Calculated properties

Crystal  Symmetry  System  Method  Remark  Result
NpHCl5  No. 15  -  r²SCAN+rVV10  -  DOS-weighted average of E − E_VBM over occupied Cl 3p states -2.41 eV
ordered RuCoCuAl0.5Ga0.5  No. 99  periodic 2/2 multilayer  PBEsol+DMFT  -  calculated VBM–CBM gap 0.00 eV
Al4GeO8  No. 12  oxygen-site vacancy, 4i position, fractional coordinates 0.36, 0, 0.54  r²SCAN with HSE06 band edges  further charges may be stable  (0/+2) level relative to the valence band maximum 3.92 eV; (0/+2) level's depth below the conduction band minimum 2.03 eV
CuPd2La  No. 62  -  r²SCAN  -  worst-axis ρ_0λ 35.4 ×10⁻¹⁶ Ω m²
CeRu4Sb12  Im-3  -  r²SCAN  -  V_zz(Ce) 0.00 ×10²¹ V/m²; V_zz(Ru) 5.72 ×10²¹ V/m²; asymmetry parameter η of the Ru EFG tensor 0.00; size of the Ru NMR quadrupolar coupling C_Q 63.6 MHz; Ru NQR frequency ν_NQR (highest line) 19.1 MHz; V_zz(Sb) -19.0 ×10²¹ V/m²
CsBCl3  No. 58  -  r²SCAN+rVV10  -  Bader volume averaged over Cs sites 35.6 Å³; Bader volume averaged over B sites 4.5 Å³; Bader volume averaged over Cl sites 30.5 Å³
BaMgGa  Pnma  -  r²SCAN  -  distance between the nearest magnesium and gallium atoms 2.90 angstrom; distance between the nearest barium and gallium atoms 3.46 angstrom
C2H8AgAsF6N2  Pnma  -  r²SCAN+rVV10  -  As 4p orbital occupancy per atom 0.9; DOS-weighted average of E − E_VBM over occupied As 4p states -8.33 eV; N 2p orbital occupancy per atom 4.0; DOS-weighted average of E − E_VBM over occupied N 2p states -5.75 eV; H 1s orbital occupancy per atom 0.6; DOS-weighted average of E − E_VBM over occupied H 1s states -6.15 eV